Computed values

Li4B3C5 (space group Cmm2) by r2SCAN meta-GGA -> shear modulus 149 GPa, Young modulus 348 GPa
Ca2PtAl4Ge2 (space group #139) by r2SCAN meta-GGA -> shear modulus 50.4 GPa, Young modulus 124 GPa, Poisson ratio 0.23, density ρ 4.89 g cm⁻³, bulk modulus (K) 76.1 GPa, universal anisotropy index (5G_V/G_R + K_V/K_R − 6) 0.17